Within r2SCAN+rVV10, RbLiRuCl6 (P312) is found to have a magnetisation of 0.094 T.
When unstrained Ba2GeO4 (orthorhombic, Pnma) is measured, the density is 5.71 g/cm³. Within HSE06, Ba2GeO4 (I4/mmm) (-1% uniaxial strain along [001]) is found to have a lattice constant a of 3.993 Å, a lattice constant c of 12.91 Å, a density of 6.638 g/cm³, a mean distance to the nearest neighbour of 2.142 Å, a shortest distance from O to its first shell of neighbours of 1.854 Å and a longest distance from O to its first shell of neighbours of 1.996 Å.
Within r2SCAN with HSE06 band edges, Ti3Pt on amorphous Al2O3 (remark: a learned potential made the glass; doubtful) is found to have a hole barrier of 4.56 eV.
Within SevenNet-0 (machine-learned potential), CuZnAs (P6_3mc) is found to have a lowest optical phonon at the zone centre (negative if imaginary) of -50.73 cm⁻¹.
SbGaTe3 (P2_1/m) was studied in r2SCAN+D3(BJ), where its mean distance from the Sb site to its 5 nearest neighbours equals 3.038 Å.
Within HSE06, NaMnVCl6 (P-31c) is found to have a computed band gap of 2.5 eV.
Zr3Ir2CuGa2Al (Amm2) was studied in r2SCAN, where its elastic constant (C11) equals 201 GPa, its elastic constant (C12) equals 131 GPa, its elastic constant (C13) equals 133 GPa, its elastic constant (C22) equals 268 GPa, its elastic constant (C23) equals 98.6 GPa and its elastic constant (C33) equals 269 GPa.
C10H8O5 (P-1) was studied in r2SCAN+rVV10 shifted to the HSE06 gap, where its refractive index at 589 nm (at 26° from a) equals 1.49, its refractive index at 589 nm (nearly perpendicular to the ac plane) equals 1.89 and its refractive index at 589 nm (at 21° from c) equals 2.10.